Compound	Space group	Functional	Result
Al2AuS5Ti	Pm	r2SCAN+rVV10	unit-cell volume 345.4 Å³; number of formula units Z 2
AlCa3N3	Cmcm	GGA-PBEsol	unit-cell volume (Z = 4) 433.8 Å³
Nb2RuTa	F-43m	PET-OMat-S (machine-learned potential)	unit-cell volume (16 atoms) 270.7 Å³
Rb2CuVS4	Fddd	HSE	unit-cell volume (Z = 8) 1766 Å³
GeSi2Sn	Ama2	GGA-PBEsol	unit-cell volume 384.5 Å³; number of formula units Z 4; volume per atom 24.03 Å³
Ni2Ru2W	Fmm2	r²SCAN	unit-cell volume (20 atoms) 256.6 Å³
As3Co5La	Cmcm	r²SCAN	unit-cell volume 533.2 Å³; number of atoms in the cell 36
Fe8Te10Tl5	I4/m	r²SCAN	unit-cell volume 1280 Å³; number of formula units Z 2; volume per atom 27.82 Å³
Cd4ZnGa	P4/mmm	SevenNet-0 (machine-learned potential)	unit-cell volume (6 atoms) 127.8 Å³
Pb3Si2Sn3	P3m1	PET-OMat-S (machine-learned potential)	unit-cell volume 276.2 Å³; number of formula units Z 1
Ti2S4Br3Cl	P1	HSE06+D3(BJ)	unit-cell volume 222.5 Å³; number of formula units Z 1; volume per atom 22.25 Å³
BaMg2O3	Immm	rigid-ion Morse (force field)	unit-cell volume 160.0 Å³; number of atoms in the cell 12; volume per atom 13.33 Å³